Crystal  Space group  Functional  Result
TiZnGe  P6$_{3}$/mmc  r2SCAN  cell volume 91.56 Å³; number of atoms in the cell 6
Li$_{4}$Zn$_{4}$AsP$_{3}$  P$\bar{4}$3m  LDA  unit-cell volume (12 atoms) 182.0 Å³
Sc2MnH6  Fm-3m, #225  r2SCAN  cell volume V (Z = 4) 274.7 Å³
CsZnCoH6  P312, #149  r2SCAN  volume of the unit cell 109.4 Å³; number of formula units Z 1
TiZrSnS2Se4  Cm  BEEF-vdW  cell volume 476.7 Å³; number of atoms in the cell 18
Pt2B  P63/mmc  BEEF-vdW  unit cell volume (6 atoms) 79.32 Å³; volume per atom 13.22 Å³
Fe  Fm$\bar{3}$m  MACE-MPA-0 (machine-learned potential)  conventional cell volume (4 atoms) 41.17 Å³
Al$_{3}$AsN$_{2}$  Cmc2$_{1}$  MACE-MPA-0 (machine-learned potential)  unit cell volume 330.0 Å³; number of formula units Z 4